DFT results

We ran mBEEF on CuNiTi4 (space group P4/mmm) (remark: doubtful: it includes the strain energy of another functional's geometry) and found that its formation energy is -0.23 eV per atom. When FNSn2Sr6 (space group Fm-3m) is calculated with r2SCAN+rVV10, the formation energy is -1.38 eV per atom. We ran r2SCAN+rVV10 on Ba6FRh (space group C2/m) and found that its formation energy is -0.83 eV per atom. When NaO12Sr4Ta3 (space group Im-3m) is calculated with DFT-PBEsol, the formation energy is -2.93 eV per atom. We ran r2SCAN+rVV10 on KInP (space group C2/m) and found that its formation energy is -0.52 eV per atom. We ran DFT-r2SCAN on AuNi2Pd2 (space group I4/mmm) and found that its formation energy is -0.01 eV per atom. When O6Pb2Zr (space group Pbcn) is calculated with DFT-HSE06, the formation energy is -1.67 eV per atom. We ran DFT-r2SCAN on Zr2Fe17 (space group P63/mmc) and found that its formation energy is -0.02 eV per atom. When CuClI (space group C2/m) is calculated with rev-vdW-DF2, the formation energy is -0.54 eV per atom. When YVB4 (space group P6/mmm) is calculated with DFT-r2SCAN, the formation energy is -0.72 eV per atom. We ran DFT-r2SCAN on Sc6As2P3Te (space group C2/m) and found that its formation energy is -1.62 eV per atom. When CeCl6InMn (space group P4_2nm) is calculated with r2SCAN+U, the formation energy is -1.89 eV per atom. When AgSnY2 (space group Amm2) is calculated with DFT-r2SCAN, the formation energy is -0.62 eV per atom. When Ca4Cu3Ga2Rh3 (space group R-3m) is calculated with DFT-r2SCAN, the formation energy is -0.43 eV per atom. We ran DFT-r2SCAN on PdCu8Sn3 (space group Cmcm) and found that its formation energy is -0.04 eV per atom. We ran r2SCANh on ZnS2 (space group Pa-3) and found that its formation energy is -0.54 eV per atom.